PET-OMat-S (machine-learned potential) predicts that LiIrIn2 (Fm-3m, No. 225) has a unit-cell volume of 280.3 Å³ and a number of atoms in the cell of 16.
r²SCAN+rVV10 gives Fr2SnBi2 (Cccm, No. 66) a volume of the unit cell (20 atoms) of 943.0 Å³ and a volume per atom of 47.15 Å³.
hybrid DFT (HSE06) predicts that VS (Cm) (remark: doubtful: a missing or small moment may come from starting with too little spin, or none) has a volume of the unit cell of 108.3 Å³ and a number of formula units Z of 4.
r²SCAN+rVV10 predicts that RbKGa2Cl8 (R-3, No. 148) has a unit cell volume (hexagonal axes) of 1041 Å³ and a number of formula units Z of 3.
DFT (LDA) predicts that HfRu2Cu (P4/mmm, No. 123) has a conventional cell volume of 55.96 Å³ and a number of formula units Z of 1.
DFT (r2SCAN) predicts that YbNiIn2 (Cmcm) has a cell volume V (16 atoms) of 331.5 Å³.
SevenNet-l3i5 (machine-learned potential) gives TiMoN (P3m1, No. 156) a volume of the conventional unit cell of 36.15 Å³ and a number of atoms in the cell of 3.
r²SCAN+U gives AcBiCr2O6 (R3, No. 146) a volume of the unit cell (hexagonal axes, 30 atoms) of 364.8 Å³.
r²SCAN+rVV10 predicts that Cs2C7N10 (P1, No. 1) has a unit cell volume of 314.8 Å³, a number of formula units Z of 1 and a volume per atom of 16.57 Å³.
HSE06+D3 predicts that 10H-SiC (P3m1, No. 156) has a volume of the conventional unit cell (20 atoms) of 201.2 Å³.
EAM (force field) predicts that Au4Cu (R-3m, No. 166) has a unit cell volume (hexagonal axes, Z = 3) of 241.3 Å³ and a volume per atom of 16.08 Å³.
DFT (r2SCAN) gives Y3CoO (Pnma, No. 62) a volume of the unit cell (Z = 4) of 394.4 Å³ and a volume per atom of 19.72 Å³.
SCAN gives cubic PbHfO3 a cell volume of 69.16 Å³, a number of formula units Z of 1 and a volume per atom of 13.83 Å³.
r²SCAN+SOC gives TaAg3Zn2 (P4/mmm, No. 123) a unit-cell volume (Z = 1) of 96.65 Å³.
DFT (PBEsol) predicts that Mg2ZnO3 (P-3m1) has a volume of the unit cell of 56.83 Å³, a number of formula units Z of 1 and a volume per atom of 9.472 Å³.
DFT (r2SCAN) predicts that EuCdPb (P63mc, No. 186) has a unit cell volume (6 atoms) of 174.2 Å³ and a volume per atom of 29.04 Å³.
DFT (r2SCAN) predicts that BaAl2ZrO6 (P4/mmm, No. 123) has a unit cell volume of 104.6 Å³ and a number of atoms in the cell of 10.
DFT (r2SCAN) predicts that RbEr(SeO3)Cl2 (P21/c) has a volume of the unit cell of 758.1 Å³ and a number of formula units Z of 4.
PET-OMat-S (machine-learned potential) predicts that Mn2HgSn (Pmmm, No. 47) (remark: not the ground state) has a unit cell volume (4 atoms) of 72.18 Å³ and a volume per atom of 18.04 Å³.
optB86b-vdW predicts that SnO (Pnma, No. 62) has a unit-cell volume (8 atoms) of 151.9 Å³ and a volume per atom of 18.99 Å³.
DFT (PBEsol) gives Sc6Ga2BAl3N12 (P31m, No. 157) a unit-cell volume of 287.5 Å³ and a number of formula units Z of 1.
DFT (r2SCAN) gives Rh2AlPb (P63/mmc, No. 194) a unit cell volume (8 atoms) of 137.9 Å³.
optB88-vdW predicts that LaIr2B2 (Fddd, No. 70) has a cell volume V (40 atoms) of 625.6 Å³ and a volume per atom of 15.64 Å³.
DFT (r2SCAN) predicts that Mg2B (P-3m1, No. 164) has a unit cell volume of 94.98 Å³, a number of atoms in the cell of 6 and a volume per atom of 15.83 Å³.